PET-OMat-S (machine-learned potential) run on In2AlGaO6 (space group R3) finished: unit-cell volume (hexagonal axes) = 331.1 Å³, number of formula units Z = 3, volume per atom = 11.04 Å³
r²SCAN run on ThOsTe (space group F-43m) finished: volume of the conventional unit cell (12 atoms) = 303.8 Å³
r2SCAN+rVV10 run on CdCN2 (space group P63/mmc) finished: volume of the unit cell = 104.3 Å³, number of formula units Z = 2
r²SCAN run on CuCr4SnSe8 (space group F-43m) finished: unit-cell volume (56 atoms) = 1225 Å³, volume per atom = 21.87 Å³